Simulation summary

WAlInO₆ in P3̄1c
functional: LDA
average electronic part of the relative permittivity: 5.054
long-wavelength index of refraction (isotropic average): 2.248
extraordinary minus ordinary refractive index: -0.114

ZnHOF in R3m, started as Cm
functional: LDA
average electronic part of the relative permittivity: 2.742
long-wavelength index of refraction (isotropic average): 1.656
extraordinary minus ordinary refractive index: -0.082

NaAg$_3$SiSe$_4$ in P$\bar{4}$3m
functional: GGA-PBEsol
remark: doubtful
average electronic part of the relative permittivity: 5.746
long-wavelength index of refraction (isotropic average): 2.397

Cs$_2$Ag$_2$SiC$_3$ in Pmm2
functional: r2SCAN+D3(BJ)
average electronic part of the relative permittivity: 3.901
long-wavelength index of refraction (isotropic average): 1.975